Calculated properties

r²SCAN predicts that Mo1 O3 (Pna2_1, no. 33) (at 600 K) has a frequency below which heat is carried (50%) of 116 cm-1 and a frequency below which heat is carried (90%) of 694 cm-1.
r²SCAN predicts that Zr2InN (P63/mmc) (at 300 K) has a frequency below which heat is carried (50%) of 100 cm-1 and a frequency below which heat is carried (90%) of 181 cm-1.
r²SCAN+rVV10 predicts that Ba2SeS (R-3m) (at 300 K) has a frequency below which heat is carried (50%) of 51 cm-1 and a frequency below which heat is carried (90%) of 93 cm-1.
r²SCAN+rVV10 predicts that Br2 Nb1 S2 (C2/m, no. 12) (at 600 K) has a frequency below which heat is carried (50%) of 40 cm-1 and a frequency below which heat is carried (90%) of 98 cm-1.
r²SCAN gives Cr1 Pa1 S6 Sr2 (P2_1/c, no. 14) (at 300 K) a frequency below which heat is carried (50%) of 39 cm-1 and a frequency below which heat is carried (90%) of 106 cm-1.
r²SCAN+U predicts that MgNiPdO4 (Imma) (at 300 K) has a frequency below which heat is carried (50%) of 66 cm-1 and a frequency below which heat is carried (90%) of 162 cm-1.
r²SCAN+U gives Sr2MnMoO6 (P21/c) (at 300 K) a frequency below which heat is carried (50%) of 55 cm-1 and a frequency below which heat is carried (90%) of 208 cm-1.
r²SCAN predicts that orthorhombic TaNi3 (at 600 K) has a frequency below which heat is carried (50%) of 85 cm-1 and a frequency below which heat is carried (90%) of 200 cm-1.